DFT results

BeZnS2 (Pna2_1), phosphorus dopant on a sulfur site (P(S)) by the study of a defect (r2SCAN, along one configuration coordinate) => width of the acceptor-related luminescence band at room temperature 0.41 eV, total Huang-Rhys (HR) factor of the defect centre 10.0
CrMg4N4Se (I-4), lithium dopant on a magnesium site (Li(Mg)) by r2SCAN+rVV10 => width of the acceptor-related luminescence band at room temperature 0.44 eV